DFT results

GeS2 (I-42d), (110) surface by the study of adsorption in HSE06+D4 (starting from r2SCAN's structures) → CO adsorption energy (HSE06+D4) -0.24 eV